First-principles data

r2SCAN meta-GGA predicts that Ag$_4$PdSr (#216) has a Sr 4d contribution to N(E$_F$) in states per eV per Sr atom of 0.29, a Pd 4d contribution to N(E$_F$) in states per eV per Pd atom of 0.14 and an Ag 4d contribution to N(E$_F$) in states per eV per Ag atom of 0.027.
r2SCAN meta-GGA predicts that Mg2Zn3Al2 (C2/m) has a Zn 3d contribution to N(E$_F$) in states per eV per Zn atom of 0.008 and an Al 3p contribution to N(E$_F$) in states per eV per Al atom of 0.33.